formula & space group & system & theory & result \\
\hline
C$_{4}$H$_{12}$GaNO & #14 & - & r2SCAN+rVV10 & electric field gradient V$_{zz}$ at N -9.45 ×10²¹ V/m²; (V$_{xx}$ − V$_{yy}$)/V$_{zz}$ at the N site 0.84; size of the N NMR quadrupolar coupling C$_{Q}$ 4.67 MHz; highest nuclear quadrupole resonance frequency of nitrogen 4.48 MHz; electric field gradient V$_{zz}$ at Ga -18.1 ×10²¹ V/m²; (V$_{xx}$ − V$_{yy}$)/V$_{zz}$ at the Ga site 0.65 \\
TaAu3Po4 & P-43m & - & r2SCAN+rVV10 shifted to the HSE06 gap & α at 589 nm (direct transitions only) 18 per μm; maximum theoretical PV efficiency for a 0.5-micrometer-thick absorber (direct absorption only) 25.0 % \\
CsCl-type AlIr & - & - & r2SCAN & plasma frequency 4.4 eV; rms electron speed at E$_{F}$ 0.74 ×10⁶ m/s; ħω_ln 15 meV; ħω̄_2 22 meV; electron-phonon coupling constant λ times mean square phonon energy 47 meV²; λ-weighted median phonon energy 15 meV \\
CdLiNaO$_{2}$ & #156 & biaxially strained by +1.5% in the (11$\bar{2}$0) plane & TM & cell volume per atom 12.6 Å³ per atom \\
Ga$_{2}$O$_{9}$Y$_{4}$ & #14 & - & r2SCAN & stiffness coefficient c$_{46}$ 3.3 GPa \\
HfPtS$_{3}$Se & - & phosphorus-for-selenium substitution (P$_\text{Se}$) in a sheet, doped with 16.7% phosphorus & HSEsol & theoretical largest gap near E$_{F}$ 1.380 eV; theoretical energy separation between the highest filled and lowest empty states 1.380 eV; net μ$_{spin}$ per cell 1 Bohr magnetons; largest single-site spin moment (m$_{max}$) 0.329 Bohr magnetons \\
In$_{2}$Mg$_{2}$Rh & #72 & - & r2SCAN & electric field gradient V$_{zz}$ at Mg -1.63 ×10²¹ V/m²; (V$_{xx}$ − V$_{yy}$)/V$_{zz}$ at the Mg site 0.51; size of the Mg NMR quadrupolar coupling C$_{Q}$ 7.87 MHz; highest nuclear quadrupole resonance frequency of magnesium 2.25 MHz; electric field gradient V$_{zz}$ at Rh -7.81 ×10²¹ V/m²; (V$_{xx}$ − V$_{yy}$)/V$_{zz}$ at the Rh site 0.43 \\
B$_{12}$Co$_{2}$Ti$_{5}$ & #71 & - & r2SCAN & G 246 GPa; tensile modulus 566 GPa \\